Simulation summary

formula & symmetry & case & functional & remark & result & experiment \\
\hline
CuNi$_2$F$_6$ & P4$_2$/mnm & - & r2SCAN+U & - & closest Cu–F contact distance 1.93 Å; closest Ni–F contact distance 1.97 Å & - \\
MnB4 & Pnnm & at 600 K & r2SCAN & metallic, and in good metals electrons carry most of the heat; by PBEsol, their part is 20 W/(m K) at 300 K; the lattice part leaves out scattering by electrons, so may be too high & lattice thermal conductivity κ$_L$ 27 W/m-K; lattice thermal conductivity κ$_{pure}$ of isotopically pure material 28 W/m-K; lattice thermal conductivity κ$_L$ for 100 nm grains 18 W/m-K; lattice heat diffusivity 5.5 mm²/s; constant-volume heat capacity 4.85 MJ/(m³ K); anharmonic linewidth/frequency (heat-capacity-weighted, %) 0.97 & - \\
21H-silicon carbide & P3m1 & biaxially strained by +2% in the (0001) plane, cell otherwise fixed & HSE06 & - & effective mass of electrons 0.45 m_0 & unstrained SiC (alpha, wurtzite, P63mc): electron mass = 0.6 m_e (300 K) \\
Rb2MgSnTe4 & I-42m & - & r2SCAN+rVV10 & - & V$_{zz}$ at the Rb nucleus 4.54 ×10²¹ V/m²; electric field gradient asymmetry η at the rubidium nucleus 0.08; magnitude of the Rb quadrupole coupling constant 14.7 MHz; highest NQR transition frequency for Rb 7.33 MHz; V$_{zz}$ at the Mg nucleus -0.48 ×10²¹ V/m²; electric field gradient asymmetry η at the magnesium nucleus 0.00 & - \\